With r2SCAN+U, we obtain for FeCmO₃ (R3c) a conventional cell volume (hexagonal axes) of 355.5 Å³ and a number of atoms in the cell of 30.

With r2SCAN+rVV10, we obtain for BeHgSn₂As₄ (I4̄2m) a unit cell volume of 395.4 Å³ and a number of atoms in the cell of 16.

With MACE-MPA-0 (machine-learned potential), we obtain for TiRhCoCu (Pmmm) a cell volume (4 atoms) of 51.72 Å³.

With r2SCAN+rVV10, we obtain for VPt₃ (Pmmn) a volume of the conventional unit cell of 116.5 Å³ and a number of atoms in the cell of 8.

With GGA-PBEsol, we obtain for TaPdZn₂ (P4/mmm) a conventional cell volume (4 atoms) of 58.46 Å³.

With HSEsol, we obtain for BaGa₂Si₂O₈ (C2/c) a unit cell volume (104 atoms) of 1509 Å³ and a volume per atom of 14.51 Å³.

Calculations on Mg₆Rh₅Ga (Immm) with r²SCAN yield a volume of the conventional unit cell of 361.2 Å³ and a number of atoms in the cell of 24.

Calculations on Co₄Pd (Immm) with r²SCAN yield a unit cell volume (10 atoms) of 117.8 Å³.

With GGA-PBEsol, we obtain for In₄Sn₃GeBi₄ (Cm) a unit cell volume of 649.0 Å³, a number of atoms in the cell of 24 and a volume per atom of 27.04 Å³.

With GGA-PBEsol, we obtain for CuAg₃Ge₂S₆ (P1) a unit cell volume of 247.3 Å³ and a number of formula units Z of 1.

With r²SCAN, we obtain for UPtAs (P6₃/mmc) a cell volume V (Z = 2) of 126.3 Å³ and a volume per atom of 21.05 Å³.

Calculations on Ta₂W₂Mo (Cm) with PET-OMat-S (machine-learned potential) yield a volume of the unit cell of 168.0 Å³, a number of atoms in the cell of 10 and a volume per atom of 16.80 Å³.